First-principles data

(10-10) NiIr2O6 surface in P321, no. 150, slab: large by learned potential, on a structure that it relaxed and DFT didn't -> E_ads(H) from an ML potential on its own relaxed geometry without DFT relaxation -1.72 eV, E_ads(S) from an ML potential on its own relaxed geometry without DFT relaxation -0.72 eV, E_ads(H) − E_ads(S) from an MLIP (MLIP-relaxed structure, no DFT relaxation) -1.00 eV